Simulation summary

## Ga2Si2O7 (space group P21/c)
HSE06 results
net magnetic moment: 0.00 μB per atom

## AuVSe$_3$ (space group #6)
r2SCAN+rVV10 results
remark: the magnetic order is undecided
net magnetic moment: 0.20 μB per atom

## CsIrTaO$_6$ (space group #74)
r²SCAN results
net magnetic moment: 0.00 μB per atom

## CrCo$_2$ZnN (space group #123)
r²SCAN results
net magnetic moment: 0.81 μB per atom

## MgV$_2$O$_2$F$_6$ (space group #1)
r2SCAN+U results
net magnetic moment: 0.18 μB per atom

## SrCaNd$_2$Co$_4$ (space group #6)
r²SCAN results
remark: 4f moments left out
net magnetic moment: 0.00 μB per atom

## Y$_3$Co$_7$Al$_2$ (space group #166)
r²SCAN results
net magnetic moment: 0.00 μB per atom

## boron subphosphide (space group #166)
HSE06 results
net magnetic moment: 0.00 μB per atom